[MACE-MPA-0 (machine-learned potential)] YSc2Al6 (space group P6/mmm): unit cell volume = 172.4 Å³, number of atoms in the cell = 9, volume per atom = 19.16 Å³
[EAM (force field)] Ta₅WPt₂ (space group P-4m2): unit cell volume = 142.2 Å³, number of atoms in the cell = 8
[MACE-MPA-0 (machine-learned potential)] PdPt₃Te₅Se₃ (space group R3): unit cell volume (hexagonal axes) = 831.4 Å³, number of formula units Z = 3
[SCAN+rVV10] AgScSe₂ (space group R-3m): unit cell volume (hexagonal axes, 12 atoms) = 311.0 Å³
[PET-OMat-S+D3(BJ) (machine-learned potential)] CuCd₂ScS₄ (space group I-42m): unit cell volume (Z = 2) = 362.5 Å³, volume per atom = 22.66 Å³
[GGA-PBEsol] YAlC (space group Cmcm): unit cell volume (Z = 4) = 191.5 Å³
[GGA-PBE] Pb₂SbNbO₆ (space group Amm2): unit cell volume = 385.2 Å³, number of atoms in the cell = 20
[vdW-DF3-opt2] HfWSi (space group Fmmm): unit cell volume = 384.5 Å³, number of formula units Z = 8
[rev-vdW-DF2] SrCu₂Sb₂ (space group P4/nmm): unit cell volume = 233.4 Å³, number of atoms in the cell = 10, volume per atom = 23.34 Å³
[GGA-PBEsol] Ba₂Bi₂O₂Te₃ (space group C2/m): unit cell volume = 527.8 Å³, number of formula units Z = 2
[GGA-PBE] fluorite-type LuH2 (space group Fm-3m): unit cell volume = 126.3 Å³, number of atoms in the cell = 12, volume per atom = 10.53 Å³
[GFN1-xTB (tight binding)] AgTi7 (space group Fm-3m): unit cell volume (32 atoms) = 549.1 Å³, volume per atom = 17.16 Å³